Y2TiSnO7 (Imma, No. 74); r2SCAN meta-GGA; cell volume V (44 atoms) 538.1 Å³
ordered ScIn0.5Ga0.5O3 (R3, No. 146); GGA-PBE; cell volume V (hexagonal axes, 30 atoms) 355.7 Å³
MgCo6P4 (P-6m2, No. 187); r2SCAN meta-GGA; cell volume V 122.8 Å³; number of formula units Z 1
W2ReBe4B4 (I4/mmm, No. 139); r2SCAN meta-GGA; cell volume V 194.3 Å³; number of atoms in the cell 22
Th4N (Pm-3m, No. 221); r2SCAN meta-GGA; cell volume V (5 atoms) 131.6 Å³
CoBi2SnO6 (R3); GGA-PBEsol; cell volume V (hexagonal axes) 392.1 Å³; number of atoms in the cell 30
NbRu5Al4 (P4/mmm, No. 123); HSEsol; cell volume V 134.6 Å³; number of atoms in the cell 10
Ba8Sb5I (I-4, No. 82); r²SCAN+rVV10; cell volume V (Z = 2) 1151 Å³; volume per atom 41.11 Å³
CaEr2Hg6 (R-3m, No. 166); r2SCAN meta-GGA; cell volume V (hexagonal axes, Z = 3) 639.6 Å³
MnS (P63/mmc, No. 194); MACE-MPA-0 (machine-learned potential); cell volume V (Z = 2) 67.76 Å³
Ti4RuIr3 (Fmmm); r2SCAN meta-GGA; cell volume V 472.6 Å³; number of formula units Z 4
BaSrBi4O8 (Cm); r²SCAN+D3(BJ); cell volume V 517.0 Å³; number of formula units Z 2
BaSrPd2Ga2 (P-3m1); r2SCAN meta-GGA; cell volume V (6 atoms) 154.9 Å³; volume per atom 25.81 Å³
ordered ZnGe0.5Si0.5As2 (I-4, No. 82); PET-OMAD-S+D3(BJ) (machine-learned potential); cell volume V 339.4 Å³; number of atoms in the cell 16
NaLiBaSnO4 (I-4, No. 82); r²SCAN+D3(BJ); cell volume V (16 atoms) 234.3 Å³
Sr4SbI5 (C2/m); r²SCAN+rVV10; cell volume V (20 atoms) 867.6 Å³
AgCu8 (I4/mmm, No. 139); PET-OMat-S (machine-learned potential); cell volume V (Z = 2) 224.9 Å³
MnCo2Ni9 (P4/mmm, No. 123); MACE-MPA-0 (machine-learned potential); cell volume V 133.7 Å³; number of atoms in the cell 12
HgTe (P-3m1, No. 164); DFT-LDA; cell volume V 121.0 Å³; number of atoms in the cell 4
Ta2Rh3Au (Pm); HSE06 hybrid DFT; cell volume V 93.00 Å³; number of atoms in the cell 6
NbTe (P-6m2, No. 187); OFR2; cell volume V 42.46 Å³; number of formula units Z 1
W2Cu5Pt7Au2 (I-42m, No. 121); r2SCAN meta-GGA; cell volume V 466.3 Å³; number of atoms in the cell 32; volume per atom 14.57 Å³
CaCuCl6 (R-3, No. 148); SevenNet-0 (machine-learned potential); cell volume V (hexagonal axes, Z = 3) 594.6 Å³; volume per atom 24.78 Å³
BeP (C2/m, No. 12); B1WC; cell volume V (8 atoms) 116.1 Å³
VTeF (Cmc21, No. 36); r²SCAN+rVV10; cell volume V 894.2 Å³; number of atoms in the cell 48
Zr3InN4 (Pm-3m); GGA-PBEsol; cell volume V 96.92 Å³; number of atoms in the cell 8; volume per atom 12.12 Å³
Hg2Mn3S2Te3 (R3m, No. 160); r2SCAN meta-GGA (remark: not the ground state); cell volume V (hexagonal axes, 30 atoms) 879.9 Å³
Lu6In2N (Fm-3m); vdW-DF-cx; cell volume V 811.6 Å³; number of atoms in the cell 36; volume per atom 22.54 Å³
TmRhAl (Pnma, No. 62); r2SCAN meta-GGA; cell volume V 220.3 Å³; number of atoms in the cell 12
Nb2WSi3Ge3 (C2); HSEsol; cell volume V 261.7 Å³; number of atoms in the cell 18
Sc6MnTeSe (P-62m, No. 189); r2SCAN meta-GGA; cell volume V 385.5 Å³; number of formula units Z 2
Zr7Pd13 (P4/mmm, No. 123); r2SCAN meta-GGA; cell volume V (20 atoms) 346.6 Å³